Calculated properties

When RaAlInTe4 (radium aluminum indium telluride) (space group I222, no. 23) (uniaxial strain ∥ [100]: +1.2%) is calculated with r²SCAN+rVV10, the volume is 37.9 Å³/atom.

When InGa2B2P5 (space group R3m, no. 160) (pressurized to 1.5 GPa) is calculated with HSE06 hybrid DFT, the volume is 17.4 Å³/atom.